Formula	Symmetry	Theory	Total DOS at the Fermi energy calculated with SOC [per eV per atom]
VPt9Ga2	No. 123	r²SCAN	0.61